Formula; Symmetry; Functional; Result
CsMgCl3; R-3m; DFT-PBEsol; "volume of the conventional unit cell (hexagonal axes) 1206 Å³; number of formula units Z 9"
LuMn2Ga2C (lutetium manganese gallium carbide); P4/mmm; DFT-r2SCAN; "volume of the conventional unit cell 87.90 Å³; number of atoms in the cell 6"
intermetallic Fe4NiAl8; I-42m; DFT-r2SCAN; "volume of the conventional unit cell (Z = 4) 679.6 Å³; volume per atom 13.07 Å³"
CaPb2I6 (calcium lead iodide); R-3m; rev-vdW-DF2; "volume of the conventional unit cell (hexagonal axes) 1126 Å³; number of formula units Z 3; volume per atom 41.72 Å³"
Lu2Ge2O7; C2/m; DFT-r2SCAN; "volume of the conventional unit cell (Z = 2) 298.5 Å³; volume per atom 13.57 Å³"
V2BO4; Fd-3m; r²SCAN+U; volume of the conventional unit cell (56 atoms) 472.1 Å³
intermetallic LaZnTl; P6_3/mmc; DFT-PBEsol; volume of the conventional unit cell (6 atoms) 150.8 Å³
Li2CaSi (lithium calcium silicide); P6_3/mmc; DFT-r2SCAN; "volume of the conventional unit cell 175.8 Å³; number of formula units Z 2"
ScAlN2; Pna21; DFT-r2SCAN; "volume of the conventional unit cell 194.7 Å³; number of formula units Z 4"
ScPb2NbO6 (scandium lead niobium oxide); Amm2; PET-OMAD-S (machine-learned potential); "volume of the conventional unit cell 274.2 Å³; number of atoms in the cell 20"
ZrZnAl2; P4/mmm; optB88-vdW; volume of the conventional unit cell (4 atoms) 67.99 Å³
Pt10In5Ga; P2/m; DFT-r2SCAN; "volume of the conventional unit cell (16 atoms) 265.2 Å³; volume per atom 16.58 Å³"
W2As3TeSe3; P312; r²SCAN+rVV10; volume of the conventional unit cell (18 atoms) 439.9 Å³
intermetallic Sc3Zr; Pmmn; DFT-r2SCAN; "volume of the conventional unit cell (Z = 2) 194.2 Å³; volume per atom 24.28 Å³"
rhombohedral Al4C3; -; DFT-PBEsol; volume of the conventional unit cell (hexagonal axes, 21 atoms) 241.0 Å³
HgPbSeTe; R3m; PET-OMat-S (machine-learned potential); volume of the conventional unit cell (hexagonal axes, 12 atoms) 460.3 Å³